First-principles data

- Al3 Cu1 La1 (#107): r²SCAN plasma frequency 4.30 eV, rms Fermi velocity 7.03 ×10⁵ m/s, resistivity times mean free path 20.3 ×10⁻¹⁶ Ω m², lowest plasma frequency 3.74 eV, highest plasma frequency 4.56 eV, resistivity times mean free path along best axis 19.0 ×10⁻¹⁶ Ω m²
- La1 Sr2 Zn9 (#166): r²SCAN plasma frequency 4.12 eV, rms Fermi velocity 5.31 ×10⁵ m/s, resistivity times mean free path 16.3 ×10⁻¹⁶ Ω m², lowest plasma frequency 3.69 eV, highest plasma frequency 4.32 eV, resistivity times mean free path along best axis 15.2 ×10⁻¹⁶ Ω m²
- La1 Ni5 P3 (#63): r²SCAN plasma frequency 2.47 eV, rms Fermi velocity 2.18 ×10⁵ m/s, resistivity times mean free path 19.4 ×10⁻¹⁶ Ω m², lowest plasma frequency 2.08 eV, highest plasma frequency 2.92 eV, resistivity times mean free path along best axis 14.8 ×10⁻¹⁶ Ω m²
- Ir1 Se2 Zr6 (#189): r²SCAN plasma frequency 3.23 eV, rms Fermi velocity 3.90 ×10⁵ m/s, resistivity times mean free path 19.4 ×10⁻¹⁶ Ω m², lowest plasma frequency 1.91 eV, highest plasma frequency 4.90 eV, resistivity times mean free path along best axis 8.64 ×10⁻¹⁶ Ω m²